monoclinic Sr2Pd2Sn intermetallic (space group C2/c, monoclinic) by r²SCAN -> incompressibility 56 GPa
tetragonal Y2NiIn8 intermetallic (space group P4/mmm, tetragonal) by r²SCAN -> incompressibility 68 GPa
rhombohedral AlB (aluminum boride) (space group R-3m, rhombohedral) by r²SCAN -> incompressibility 150 GPa
LaY2Ge4 (space group Immm) by r²SCAN -> incompressibility 76 GPa
monoclinic W2Co3Rh3 intermetallic (space group Pm, monoclinic) by r²SCAN -> incompressibility 265 GPa
Ba2SrMoO6 (space group P21/c) by r²SCAN+U -> incompressibility 112 GPa
orthorhombic Ti2Si (titanium silicide) (space group Pnma, orthorhombic) by r²SCAN -> incompressibility 136 GPa
alpha-Sn (space group Fd-3m) by optB88-vdW -> incompressibility 37 GPa [measured: bulk modulus = 42.6 GPa (α (diamond cubic))]